r2SCAN+rVV10 gives L10 MnGa an average interband ε2 from 800 to 2500 nm of 35.8, a mean absorption cross section per unit volume of a small sphere in water at wavelengths from 700 to 1350 nm of 5.1 μm² per μm³ and a mean absorption cross section per unit volume of a small sphere in water at wavelengths from 400 to 700 nm of 13.1 μm² per μm³.